| Crystal | Space group | Theory | Result |
|---|---|---|---|
| K2Ga3 | I4/mmm, #139 | r2SCAN+rVV10 | unit-cell volume (20 atoms) 535.2 Å³; volume per atom 26.76 Å³ |
| Pb2CSi | R3m | PBEsol | unit cell volume (hexagonal axes, Z = 3) 285.7 Å³; volume per atom 23.81 Å³ |
| Laves phase CsBi2 | Fd-3m | vdW-DF3-opt2 | volume of the unit cell (Z = 8) 909.1 Å³ |
| W2Mo2Se6TeS | P3m1, #156 | PET-OMAD-S+D3(BJ) (machine-learned potential) | cell volume 227.1 Å³; number of atoms in the cell 12 |
| TaCuCoAl | P4mm, #99 | PBEsol | conventional cell volume (4 atoms) 52.11 Å³ |
| β-FeB | Pnma | AM05 | unit cell volume 61.36 Å³; number of formula units Z 4 |
| In2AlP3 | I-4m2, #119 | GFN1-xTB (tight binding) | conventional cell volume (Z = 2) 294.7 Å³ |
| In2Ge3S3Te3 | R3m | r2SCAN+rVV10 | cell volume (hexagonal axes) 827.2 Å³; number of formula units Z 3; volume per atom 25.07 Å³ |